Simulation summary

Formula, Symmetry, Case, Method, Result
Cs4H3Br, "Pmmm, No. 47", -, PBEsol, volume 36 Å³/atom
AgIn3SbAsSe2, "Pmm2, No. 25", 1/1 superlattice, M06-SX, computed band gap 0.3 eV
Co6IrPd, "Fm-3m, No. 225", -, r2SCAN, bulk modulus 210 GPa
HfTeSe, "P21/m, No. 11", -, r2SCAN+rVV10, states at the Fermi level per eV per atom of its element (Hf 5d) 0.034; states at the Fermi level per eV per atom of its element (Te 5s) 0.00; states at the Fermi level per eV per atom of its element (Te 5p) 0.007; states at the Fermi level per eV per atom of its element (Se 4p) 0.005